Computed values

r2SCAN meta-GGA run on ZnY4S2 (012) surface (space group Cmcm, #63) finished: work function φ = 3.52 eV
DFT-LDA run on MnCoCaGe2 (100) surface (space group I-4m2, #119), 7.9 Å thin film finished: work function φ = 4.08 eV
r2SCAN meta-GGA run on Cr3Si (space group Pm-3n), (100) surface, ending in Cr2Si over Cr finished: work function φ = 4.80 eV [expt.: Cr3Si (phase not stated): work function 3.23 eV (1400 K, thermionic emission)]
r2SCAN meta-GGA run on Co4Ni3 (space group Immm), (001) surface, ending in half a plane of Ni over Co, Ni, Co and Co finished: work function φ = 4.47 eV
r2SCAN meta-GGA run on Al15AuCu4La5 (001) surface (space group I4mm, #107), terminated by Au over 2 Al finished: work function φ = 4.61 eV
r2SCAN meta-GGA run on TaTi2Si2 (221) surface (space group P4/mbm, #127) finished: work function φ = 4.25 eV
HSEsol run on Fe2Pt3Ni (space group P4/mmm), (110) surface, 5.7 Å film (remark: doubtful: the run may have ended in a false, metastable or unconverged electronic or spin state) finished: work function φ = 4.84 eV
r2SCAN meta-GGA run on Cu2Ag3 (space group P4/nmm), (001) surface finished: work function φ = 4.16 eV
PBEsol+D3(BJ) run on AlB2P2As (100) surface (space group I-4m2, #119), 5.2 Å thin film (remark: doubtful: the cell's symmetry or starting geometry may have kept it from a lower structure) finished: work function φ = 5.21 eV
r2SCAN meta-GGA run on Mg2PtGe2 (space group C2/m), (001) surface finished: work function φ = 4.37 eV
r2SCAN meta-GGA run on Sc5SbSe4 (10-17) surface (space group R-3m, #166) finished: work function φ = 3.05 eV
r2SCAN meta-GGA run on Co5Ga3 (space group Cmmm), (110) surface, ending in CoGa over CoGa and 2 Co finished: work function φ = 4.52 eV